First-principles data

With r²SCAN, we obtain for the germanium 3d core state in PtCa2Ge3 (space group P6/mmm) (reference: germanium, in space group 227) a BE relative to E_F of 28.70 eV, a core-level ΔE_b of -0.66 eV, an initial-state BE shift of -0.37 eV and a final-state screening contribution to the chemical shift of -0.29 eV.
Calculations on the Te 3d core level of Na3Nd2PaTe6 (space group C2/m) (reference: NiTe2, in space group 164) with r²SCAN yield a BE relative to E_F of 572.77 eV, a core-level ΔE_b of 0.15 eV, an initial-state BE shift of -0.56 eV and a final-state screening contribution to the chemical shift of 0.72 eV.